Simulation summary

r²SCAN+rVV10 with HSE06 band edges gives a Cl-on-S substitution (Cl_S) in Zn₄(P₂S₆)₃ (space group C2/m) (Wyckoff 8j, (x, y, z) = (0.08, 0.35, 0.34), defect E_f minimized over growth conditions) a ΔHf (EF = E_VBM + Eg/2) of 1.23 eV.
r²SCAN with HSE06 band edges predicts that a N-on-O substitution (N_O) in ordered Ba₀.₅Sr₀.₅O (space group R3̄m) (growth conditions most conducive to defect formation) has a ΔHf (EF = E_VBM + Eg/2) of 1.29 eV.
r²SCAN+rVV10 with HSE06 band edges gives a F-on-Te substitution (F_Te) in AuAlTe₂ (space group Ibam) (growth conditions most conducive to defect formation) a ΔHf (EF = E_VBM + Eg/2) of 2.26 eV.
r²SCAN with HSE06 band edges predicts that interstitial Li in TeO3 (space group R-3c) (in equilibrium with the phases into which the crystal would decompose) has a ΔHf (EF = E_VBM + Eg/2) of -0.89 eV.